Formula; Symmetry; Case; Method; Remark; Result
triclinic C10H18Br2N4S2Sn; P-1; at 1.5 GPa; PET-OMAD-S+D3(BJ) (machine-learned potential); without LO-TO splitting; top optical phonon 3201 cm-1
Ag6Cd; R-3; (13-41) surface; DFT-r2SCAN; -; surface energy 0.98 J/m2
Ti2PSe; R3m; -; DFT-r2SCAN; -; "mean Bader charge (Ti) 1.46 e; mean Bader charge (P) -1.71 e; mean Bader charge (Se) -1.21 e"
NaCl-type InAs; -; -; DFT-r2SCAN; -; "absorption of a small sphere in water (400 to 700 nm) 6.3 μm²/μm³; absorption of a small sphere in water (700 to 1350 nm) 9.1 μm²/μm³"
Mg4PdAg5; C2/m; -; DFT-r2SCAN; -; "width of hyperbolic range 0.00 eV; mean interband ε2 from 800 to 2500 nm 19"
chalcopyrite MgSnSb2 (110); -; slab thickness = 4.6 Å; HISS; -; surface ionization energy 5.68 eV
tetragonal CrAg; P4/nmm; -; DFT-r2SCAN; -; volume 16.2 Å³/atom
orthorhombic YCuMnTe3; Cmcm; -; r²SCAN+rVV10; -; "shear modulus 13.4 GPa; Young's modulus 34.0 GPa; Poisson ratio 0.27; density 5.79 g/cm³; hydrostatic bulk modulus 21.7 GPa; universal anisotropy index 6.2"